DFT results

crystal & symmetry & theory & remark & result \\
\hline
MnKRbO$_2$ & C2/c, #15 & PBE+U & - & unit cell volume 414.8 Å³; number of atoms in the cell 20 \\
Al$_2$Ga$_2$In$_2$SbAs$_5$ & C2, #5 & DFT (PBEsol) & - & unit cell volume (Z = 2) 612.2 Å³; volume per atom 25.51 Å³ \\
BaSeBr & Immm, #71 & r2SCAN meta-GGA & - & unit cell volume 444.5 Å³; number of formula units Z 4 \\
Cu$_3$SiTe & P1, #1 & r2SCAN+rVV10 & - & unit cell volume (60 atoms) 1089 Å³; volume per atom 18.15 Å³ \\
carbon ditelluride & P4$_2$/mnm, #136 & PET-OMat-S+D3(BJ) (machine-learned potential) & - & unit cell volume (Z = 2) 206.5 Å³; volume per atom 34.42 Å³ \\
A-type Y2O3 & P-3m1 & HSE06 hybrid DFT & - & unit cell volume (Z = 1) 67.30 Å³; volume per atom 13.46 Å³ \\
Ir$_3$Ni$_3$WTa & Pm, #6 & r2SCAN meta-GGA & - & unit cell volume 107.0 Å³; number of formula units Z 1 \\
ZnMgBaCl$_6$ & Pc, #7 & r2SCAN+rVV10 & - & unit cell volume (Z = 2) 461.7 Å³ \\
Fe$_5$As & Cmmm, #65 & HSE06 hybrid DFT & doubtful: it relaxed to a cell whose proportions differ from the given one's by over 8% & unit cell volume (12 atoms) 156.9 Å³ \\
CdPbS$_2$ & R$\bar{3}$m, #166 & DFT-LDA & - & unit cell volume (hexagonal axes, 12 atoms) 265.1 Å³ \\
W$_5$Nb$_3$ & P4/mmm, #123 & SCAN+rVV10 & - & unit cell volume (8 atoms) 130.4 Å³ \\
TiCsBO$_4$ & P6$_3$mc, #186 & r2SCAN meta-GGA & - & unit cell volume 216.4 Å³; number of formula units Z 2 \\
Ti8Mo2Ir & C2/m & r2SCAN meta-GGA & - & unit cell volume (Z = 2) 355.1 Å³ \\
PtSrTe & Cmcm, #63 & HSE06 hybrid DFT & - & unit cell volume (Z = 4) 317.1 Å³ \\
NiAs-type titanium(II) selenide & P6$_3$/mmc, #194 & BEEF-vdW & - & unit cell volume (4 atoms) 69.61 Å³ \\
TaVO$_4$ & Cmmm, #65 & PET-OMat-S (machine-learned potential) & - & unit cell volume (12 atoms) 138.4 Å³ \\
Na3YF6 & Fm-3m & DFT (PBEsol) & - & unit cell volume 643.5 Å³; number of formula units Z 4 \\
plutonium disilicide & Cmmm, #65 & r2SCAN meta-GGA & - & unit cell volume (6 atoms) 111.6 Å³ \\
NiPS & Pca2$_1$, #29 & DFT (PBEsol) & - & unit cell volume 162.9 Å³; number of formula units Z 4 \\
TaNb2C2 & C2/m & PET-MAD-S 1.6 (machine-learned potential) & - & unit cell volume (Z = 2) 129.3 Å³; volume per atom 12.93 Å³ \\
w-boron nitride & - & rVV10 & - & unit cell volume 24.12 Å³; number of formula units Z 2; volume per atom 6.029 Å³ \\
Ga$_3$CuLu & P4/nmm, #129 & r2SCAN meta-GGA & - & unit cell volume (10 atoms) 172.4 Å³ \\
In$_4$NAs$_3$ & Amm2, #38 & DFT-LDA & - & unit cell volume 385.2 Å³; number of formula units Z 2; volume per atom 24.07 Å³ \\
Be$_2$MgN$_2$ & P$\bar{3}$m1, #164 & DFT (PBEsol) & - & unit cell volume 37.95 Å³; number of formula units Z 1 \\